Simulation summary

We ran r2SCAN+rVV10 on Au$_{2}$KSb$_{2}$U (space group P-3m1) and found that its distance to the convex hull is 0.0 meV atom⁻¹, its crystal binding energy relative to isolated atoms is 3.93 eV per atom, its DOS at E$_{F}$ is 0.19 per eV per atom, its bare electronic specific heat coefficient γ is 2.70 mJ/(mol K²), its density ρ is 9.02 g cm⁻³ and its formation enthalpy with spin-orbit coupling is -0.566 eV per atom.
When Ba$_{2}$Ge$_{4}$PdZn$_{3}$ (space group P-4m2) is calculated with r²SCAN, the distance to the convex hull is 63 meV atom⁻¹, the crystal binding energy relative to isolated atoms is 3.28 eV per atom, the DOS at E$_{F}$ is 0.37 per eV per atom, the bare electronic specific heat coefficient γ is 8.6 mJ/(mol K²) and the density ρ is 6.69 g cm⁻³.
We ran r²SCAN on BaGa$_{4}$Pt$_{2}$Sr (space group Amm2) and found that its distance to the convex hull is 32 meV atom⁻¹, its crystal binding energy relative to isolated atoms is 4.11 eV per atom, its DOS at E$_{F}$ is 0.46 per eV per atom, its bare electronic specific heat coefficient γ is 8.72 mJ/(mol K²), its density ρ is 8.13 g cm⁻³ and its formation enthalpy with spin-orbit coupling is -0.779 eV per atom.
When Ir$_{4}$La$_{2}$MnSi$_{3}$ (space group P-4m2) is calculated with r²SCAN, the distance to the convex hull is 0.0 meV atom⁻¹, the crystal binding energy relative to isolated atoms is 6.37 eV per atom, the DOS at E$_{F}$ is 0.53 per eV per atom, the bare electronic specific heat coefficient γ is 12.5 mJ/(mol K²), the density ρ is 11.06 g cm⁻³ and the formation enthalpy with spin-orbit coupling is -1.006 eV per atom.
We ran r²SCAN on Al$_{4}$AuCa (space group Cmcm) and found that its distance to the convex hull is 56 meV atom⁻¹, its crystal binding energy relative to isolated atoms is 3.71 eV per atom, its DOS at E$_{F}$ is 0.24 per eV per atom, its bare electronic specific heat coefficient γ is 3.42 mJ/(mol K²), its density ρ is 4.98 g cm⁻³ and its formation enthalpy with spin-orbit coupling is -0.416 eV per atom.
When CoRh$_{5}$Ti$_{6}$ (space group Cmmm) is calculated with r²SCAN, the distance to the convex hull is 25 meV atom⁻¹, the crystal binding energy relative to isolated atoms is 5.72 eV per atom, the DOS at E$_{F}$ is 1.04 per eV per atom, the bare electronic specific heat coefficient γ is 29.5 mJ/(mol K²) and the density ρ is 8.20 g cm⁻³.
We ran r2SCAN+rVV10 on As$_{4}$O$_{3}$Sr$_{10}$ (space group I4/mmm) and found that its distance to the convex hull is 131 meV atom⁻¹, its crystal binding energy relative to isolated atoms is 4.14 eV per atom, its DOS at E$_{F}$ is 0.36 per eV per atom, its bare electronic specific heat coefficient γ is 14.6 mJ/(mol K²) and its density ρ is 4.65 g cm⁻³.
We ran r²SCAN on CO$_{2}$Sc$_{3}$ (space group Immm) and found that its distance to the convex hull is 0.0 meV atom⁻¹, its crystal binding energy relative to isolated atoms is 6.79 eV per atom, its DOS at E$_{F}$ is 0.22 per eV per atom, its bare electronic specific heat coefficient γ is 3.12 mJ/(mol K²) and its density ρ is 4.28 g cm⁻³.
When Mg$_{4}$ScZr$_{2}$ (space group I4/mmm) is calculated with r²SCAN, the distance to the convex hull is 15 meV atom⁻¹, the crystal binding energy relative to isolated atoms is 3.20 eV per atom, the DOS at E$_{F}$ is 0.79 per eV per atom, the bare electronic specific heat coefficient γ is 13.09 mJ/(mol K²) and the density ρ is 3.37 g cm⁻³.
We ran r²SCAN on Rh$_{5}$Sc$_{6}$ (space group Immm) and found that its distance to the convex hull is 30 meV atom⁻¹, its crystal binding energy relative to isolated atoms is 5.62 eV per atom, its DOS at E$_{F}$ is 0.48 per eV per atom, its bare electronic specific heat coefficient γ is 12.3 mJ/(mol K²) and its density ρ is 6.64 g cm⁻³.
When AuBa$_{2}$Mg (space group P4/mmm) is calculated with r²SCAN, the distance to the convex hull is 69 meV atom⁻¹, the crystal binding energy relative to isolated atoms is 2.69 eV per atom, the DOS at E$_{F}$ is 1.09 per eV per atom, the bare electronic specific heat coefficient γ is 10.28 mJ/(mol K²), the density ρ is 5.65 g cm⁻³ and the formation enthalpy with spin-orbit coupling is -0.388 eV per atom.
When InNiPdTi (space group F-43m) is calculated with r²SCAN, the distance to the convex hull is 72 meV atom⁻¹, the crystal binding energy relative to isolated atoms is 4.42 eV per atom, the DOS at E$_{F}$ is 0.86 per eV per atom, the bare electronic specific heat coefficient γ is 8.08 mJ/(mol K²) and the density ρ is 8.91 g cm⁻³.
When Sc3Ni6Si2 (space group Im-3m) is calculated with r²SCAN, the distance to the convex hull is 16 meV atom⁻¹, the crystal binding energy relative to isolated atoms is 5.19 eV per atom, the DOS at E$_{F}$ is 0.38 per eV per atom, the bare electronic specific heat coefficient γ is 9.9 mJ/(mol K²) and the density ρ is 6.04 g cm⁻³.
We ran r²SCAN on Sc2HfCu4Si4 (space group Immm) and found that its distance to the convex hull is 0.0 meV atom⁻¹, its crystal binding energy relative to isolated atoms is 5.05 eV per atom, its DOS at E$_{F}$ is 0.26 per eV per atom, its bare electronic specific heat coefficient γ is 6.7 mJ/(mol K²), its density ρ is 6.52 g cm⁻³ and its formation enthalpy with spin-orbit coupling is -0.620 eV per atom.
We ran r²SCAN on Mn2GaN (space group C2/m) and found that its distance to the convex hull is 37 meV atom⁻¹, its crystal binding energy relative to isolated atoms is 3.94 eV per atom, its DOS at E$_{F}$ is 0.42 per eV per atom, its bare electronic specific heat coefficient γ is 3.96 mJ/(mol K²) and its density ρ is 6.71 g cm⁻³.
When ordered ScHf$_{2.5}$Zr$_{2.5}$ (space group C2/m) is calculated with r²SCAN, the distance to the convex hull is 97 meV atom⁻¹, the crystal binding energy relative to isolated atoms is 5.62 eV per atom, the DOS at E$_{F}$ is 1.41 per eV per atom, the bare electronic specific heat coefficient γ is 19.92 mJ/(mol K²), the density ρ is 8.64 g cm⁻³ and the formation enthalpy with spin-orbit coupling is 0.073 eV per atom.